Calculated properties

Formula	Symmetry	Method	Result
hexagonal CuCoSr2P2	P-6m2, #187	r²SCAN	N_4d(EF) of Sr in states/(eV·Sr atom) 0.063; N_3d(EF) of Co in states/(eV·Co atom) 0.064; N_3d(EF) of Cu in states/(eV·Cu atom) 0.018; N_3p(EF) of P in states/(eV·P atom) 0.028
Sc4Pd3Pt2	C2/m	r²SCAN	N_3d(EF) of Sc in states/(eV·Sc atom) 0.60; N_4d(EF) of Pd in states/(eV·Pd atom) 0.15; N_5d(EF) of Pt in states/(eV·Pt atom) 0.16
monoclinic In3PtBa3	C2/m, #12	r²SCAN	N_5d(EF) of Ba in states/(eV·Ba atom) 0.64; N_5d(EF) of Pt in states/(eV·Pt atom) 0.28; N_5s(EF) of In in states/(eV·In atom) 0.043; N_5p(EF) of In in states/(eV·In atom) 0.83
tetragonal AlRh4La2Ge3	P-4m2, #115	r²SCAN	N_5d(EF) of La in states/(eV·La atom) 1.00; N_4f(EF) of La in states/(eV·La atom) 0.12; N_4d(EF) of Rh in states/(eV·Rh atom) 0.60; N_3p(EF) of Al in states/(eV·Al atom) 0.65; N_4s(EF) of Ge in states/(eV·Ge atom) 0.053; N_4p(EF) of Ge in states/(eV·Ge atom) 0.55
tetragonal ZnPt4Mg2Si3	P-4m2, #115	r²SCAN	N_5d(EF) of Pt in states/(eV·Pt atom) 0.22; N_3d(EF) of Zn in states/(eV·Zn atom) 0.012; N_3p(EF) of Si in states/(eV·Si atom) 0.47
rhombohedral Mn2Rb3Br8	R-3m, #166	r²SCAN+U+rVV10	N_3d(EF) of Mn in states/(eV·Mn atom) 0.69; N_4p(EF) of Br in states/(eV·Br atom) 0.76
orthorhombic Rh13Fe3	Amm2, #38	r²SCAN	N_3d(EF) of Fe in states/(eV·Fe atom) 0.56; N_4d(EF) of Rh in states/(eV·Rh atom) 1.05
Ti3Co	Cmcm	r²SCAN	N_3d(EF) of Ti in states/(eV·Ti atom) 0.82; N_3d(EF) of Co in states/(eV·Co atom) 0.45
monoclinic Ga6Rh5Ni	C2/m, #12	r²SCAN	N_3d(EF) of Ni in states/(eV·Ni atom) 0.38; N_4d(EF) of Rh in states/(eV·Rh atom) 0.35; N_4s(EF) of Ga in states/(eV·Ga atom) 0.048; N_4p(EF) of Ga in states/(eV·Ga atom) 0.14
monoclinic Ti2CoTe4	C2/m, #12	r²SCAN	N_3d(EF) of Co in states/(eV·Co atom) 0.21; N_3d(EF) of Ti in states/(eV·Ti atom) 1.34; N_5s(EF) of Te in states/(eV·Te atom) 0.017; N_5p(EF) of Te in states/(eV·Te atom) 0.17
orthorhombic Fe3B	Pnma	r²SCAN	N_3d(EF) of Fe in states/(eV·Fe atom) 0.46; N_2p(EF) of B in states/(eV·B atom) 0.15
tetragonal La4Sr2As3O2	I4/mmm, #139	r²SCAN+rVV10	N_4d(EF) of Sr in states/(eV·Sr atom) 0.040; N_5d(EF) of La in states/(eV·La atom) 0.45; N_4f(EF) of La in states/(eV·La atom) 0.054; N_4s(EF) of As in states/(eV·As atom) 0.001; N_4p(EF) of As in states/(eV·As atom) 0.022; N_2p(EF) of O in states/(eV·O atom) 0.010
Rh2HfAl	I4/mmm	r²SCAN	N_4d(EF) of Rh in states/(eV·Rh atom) 0.25; N_5d(EF) of Hf in states/(eV·Hf atom) 0.27; N_3p(EF) of Al in states/(eV·Al atom) 0.21
orthorhombic InAgLa2	Pmm2, #25	r²SCAN	N_5d(EF) of La in states/(eV·La atom) 1.30; N_4f(EF) of La in states/(eV·La atom) 0.14; N_4d(EF) of Ag in states/(eV·Ag atom) 0.10; N_5s(EF) of In in states/(eV·In atom) 0.045; N_5p(EF) of In in states/(eV·In atom) 0.63
LaRh5As2	Immm	r²SCAN	N_5d(EF) of La in states/(eV·La atom) 0.49; N_4f(EF) of La in states/(eV·La atom) 0.054; N_4d(EF) of Rh in states/(eV·Rh atom) 0.61; N_4s(EF) of As in states/(eV·As atom) 0.030; N_4p(EF) of As in states/(eV·As atom) 0.21
tetragonal Ni2TbSb2	P4/nmm, #129	r²SCAN	N_5d(EF) of Tb in states/(eV·Tb atom) 0.43; N_3d(EF) of Ni in states/(eV·Ni atom) 0.43; N_5s(EF) of Sb in states/(eV·Sb atom) 0.031; N_5p(EF) of Sb in states/(eV·Sb atom) 0.24
orthorhombic GaPtNb2	Pmmm, #47	r²SCAN	N_4d(EF) of Nb in states/(eV·Nb atom) 0.84; N_5d(EF) of Pt in states/(eV·Pt atom) 0.43; N_4s(EF) of Ga in states/(eV·Ga atom) 0.075; N_4p(EF) of Ga in states/(eV·Ga atom) 0.23
Ca4PtAg3	P4/mmm	r²SCAN	N_3d(EF) of Ca in states/(eV·Ca atom) 0.66; N_5d(EF) of Pt in states/(eV·Pt atom) 0.095; N_4d(EF) of Ag in states/(eV·Ag atom) 0.028
tetragonal AuCuV	P4/nmm, #129	r²SCAN	N_3d(EF) of V in states/(eV·V atom) 0.96; N_3d(EF) of Cu in states/(eV·Cu atom) 0.091; N_5d(EF) of Au in states/(eV·Au atom) 0.12
BaSc4Zn5	P4/mmm	r²SCAN	N_5d(EF) of Ba in states/(eV·Ba atom) 0.61; N_3d(EF) of Sc in states/(eV·Sc atom) 1.16; N_3d(EF) of Zn in states/(eV·Zn atom) 0.016
Pd5Se2	C2/c	r²SCAN	N_4d(EF) of Pd in states/(eV·Pd atom) 0.44; N_4p(EF) of Se in states/(eV·Se atom) 0.51
V2MnCoIr2Al2	P-4m2	r²SCAN	N_3d(EF) of V in states/(eV·V atom) 0.77; N_3d(EF) of Mn in states/(eV·Mn atom) 0.97; N_3d(EF) of Co in states/(eV·Co atom) 0.15; N_5d(EF) of Ir in states/(eV·Ir atom) 0.36; N_3p(EF) of Al in states/(eV·Al atom) 0.14
MnH2Se2	C2/m	r²SCAN+rVV10	N_3d(EF) of Mn in states/(eV·Mn atom) 0.11; N_1s(EF) of H in states/(eV·H atom) 0.001; N_4p(EF) of Se in states/(eV·Se atom) 0.16
Hf6RuIn2	P-62m	r²SCAN	N_5d(EF) of Hf in states/(eV·Hf atom) 1.15; N_4d(EF) of Ru in states/(eV·Ru atom) 0.45; N_5s(EF) of In in states/(eV·In atom) 0.021; N_5p(EF) of In in states/(eV·In atom) 0.26